formula & space group & theory & result \\
\hline
InAlPAs & Pmm2 & PET-OMAD-S (machine-learned potential) & cell volume 96.11 Å³; number of formula units Z 1 \\
CuCrVS$_{4}$ & Imma & r2SCAN & unit cell volume (Z = 4) 477.7 Å³ \\
Cs2La2ZnCdTe6 & Amm2 & PET-OMat-S+D3(BJ) (machine-learned potential) & unit cell volume (24 atoms) 916.0 Å³ \\
Hf6Rh7Al16 & Fm-3m & r2SCAN & unit-cell volume 1824 Å³; number of atoms in the cell 116 \\